1. Al4Rh2Li3 [#164]: r2SCAN unit cell volume 123.7 Å³, number of atoms in the cell 9
2. Ru4NaP4 [#65]: r2SCAN+rVV10 unit cell volume (18 atoms) 292.3 Å³, volume per atom 16.24 Å³
3. Cs12Ba6MnMo11O48 [P1]: r2SCAN+U unit cell volume 1543 Å³, number of formula units Z 1, volume per atom 19.78 Å³
4. Al2ScInN4 [#166]: PBEsol unit cell volume (hexagonal axes) 241.7 Å³, number of atoms in the cell 24
5. SrZnCdF6 [P312]: WC unit cell volume (9 atoms) 138.6 Å³
6. MoHf4N4 [#87]: r2SCAN+SOC unit cell volume 221.5 Å³, number of atoms in the cell 18
7. Ir5La [#191]: PBEsol unit cell volume 105.1 Å³, number of formula units Z 1
8. InBPAs [#156]: PET-OMat-S (machine-learned potential) unit cell volume (Z = 1) 79.21 Å³